Calculated properties

tetragonal AgHgLi6 (space group P4/mmm)
functional: SevenNet-l3i5 (machine-learned potential)
cell volume (8 atoms): 139.0 Å³